Calculated properties

Compound & Space group & System & Theory & Remark & Result \\
\hline
Sn4TeSe2S & P2/m & holes & HSE06 + spin-orbit coupling & - & highest power factor over relaxation time (300 K) 24 ×10¹⁰ W/(m K² s); highest power factor over relaxation time (600 K) 71 ×10¹⁰ W/(m K² s); highest power factor over relaxation time (900 K) 120 ×10¹⁰ W/(m K² s) \\
Sr(AsF6)F & P-1 & holes & r2SCAN + spin-orbit coupling & - & highest power factor over relaxation time (300 K) 11 ×10¹⁰ W/(m K² s); highest power factor over relaxation time (600 K) 11 ×10¹⁰ W/(m K² s); highest power factor over relaxation time (900 K) 12 ×10¹⁰ W/(m K² s) \\
tetragonal ordered In$_{0.5}$Al$_{0.5}$Sb & P$\bar{4}$m2, no. 115 & p-type carriers & HSE06 + spin-orbit coupling & - & highest power factor over relaxation time (300 K) 4.8 ×10¹⁰ W/(m K² s); highest power factor over relaxation time (600 K) 15 ×10¹⁰ W/(m K² s); highest power factor over relaxation time (900 K) 30 ×10¹⁰ W/(m K² s) \\
orthorhombic Zn$_3$Ti$_2$O$_7$ & Cmc2$_1$, no. 36 & conduction electrons & HSE06 + spin-orbit coupling & - & highest power factor over relaxation time (300 K) 22 ×10¹⁰ W/(m K² s); highest power factor over relaxation time (600 K) 45 ×10¹⁰ W/(m K² s); highest power factor over relaxation time (900 K) 55 ×10¹⁰ W/(m K² s) \\
triclinic BaBiO(AsO$_4$) & P$\bar{1}$, no. 2 & conduction electrons & HSE06 + spin-orbit coupling & - & highest power factor over relaxation time (300 K) 8.8 ×10¹⁰ W/(m K² s); highest power factor over relaxation time (600 K) 17 ×10¹⁰ W/(m K² s); highest power factor over relaxation time (900 K) 20 ×10¹⁰ W/(m K² s) \\
rhombohedral Bi$_2$TeS$_2$ & R3m, no. 160 & conduction electrons & r2SCAN + spin-orbit coupling & The undoped crystal's own electrons and holes change the coefficient by 10 μV/K or more up to 10¹⁹ per cm³ at 600 K and up to 10¹⁹ at 900 K, and the second set's often at heavier doping and lower temperature too. Those values hang on the gap, and on giving electrons and holes the same relaxation time. r2SCAN usually makes a gap too narrow. HSE06 gives these bands a gap of 0.31 eV & highest power factor over relaxation time (with a coefficient of at least 100 microvolt per K, 300 K) 1.5 ×10¹⁰ W/(m K² s); highest power factor over relaxation time (with a coefficient of at least 100 microvolt per K, 600 K) 7.0 ×10¹⁰ W/(m K² s) \\
rock-salt SrS & Fm-3m & electrons & HSE06 + spin-orbit coupling & - & highest power factor over relaxation time (300 K) 10 ×10¹⁰ W/(m K² s); highest power factor over relaxation time (600 K) 29 ×10¹⁰ W/(m K² s); highest power factor over relaxation time (900 K) 51 ×10¹⁰ W/(m K² s) \\
tetragonal Bi$_2$OSe$_2$ & P4/nmm, no. 129 & p-type carriers & r2SCAN + spin-orbit coupling & The undoped crystal's own electrons and holes change the coefficient by 10 μV/K or more up to 10¹⁹ per cm³ at 600 K and up to 10²⁰ at 900 K, and the second set's often at heavier doping and lower temperature too. Those values, of which some even have their sign reversed, hang on the gap, and on giving electrons and holes the same relaxation time. r2SCAN usually makes a gap too narrow. HSE06 gives these bands a gap of 0.48 eV & highest power factor over relaxation time (300 K) 20 ×10¹⁰ W/(m K² s); highest power factor over relaxation time (600 K) 43 ×10¹⁰ W/(m K² s); highest power factor over relaxation time (900 K) 66 ×10¹⁰ W/(m K² s) \\